Computed values

With r²SCAN, we obtain for amorphous Hf0.6Mg0.4O1.6 on monolayer MoTe2 (remark: a learned potential made the glass; this method failed its lab check) an insulator density of 7.271 g/cc and an electronic dielectric constant of the gate insulator of 3.674.

With r²SCAN, we obtain for amorphous P0.6Si0.4O2.3 on GaN (remark: a learned potential made the glass) an insulator density of 1.945 g/cc and an electronic dielectric constant of the gate insulator of 1.968.

With r²SCAN, we obtain for amorphous Si0.6Al0.4O1.54N0.17 on GaN (remark: a learned potential made the glass) an insulator density of 2.423 g/cc and an electronic dielectric constant of the gate insulator of 2.402.